Computed values

According to harmonic phonons in HSE06 (as a correction to r²SCAN's), wurtzite-stannite Cu2ZnGeS4 (space group Pmn21) has a vibrational entropy at 298 K by HSE06 of 240.0 J/(mol K), a harmonic heat capacity at 298 K by HSE06 of 180.0 J/(mol K), a ratio of the lowest phonon gap's upper edge to its lower (1 if there is no gap) by HSE06 of 1.29, a highest phonon at Γ without the LO shift by HSE06 of 400 cm⁻¹, a most imaginary phonon (negative, or 0 if there is none) by HSE06 of 0 cm⁻¹ and a lowest optical phonon at Γ (negative if imaginary) by HSE06 of 63 cm⁻¹.